DFT results

Q: What does r²SCAN+SOC give for Nb6MnFe (space group I4/mmm)?
A: The orbital moment per Fe atom (M ∥ c) is 0.050 μB and the Fe orbital magnetic moment (spin quantization axis along a) is 0.052 μB.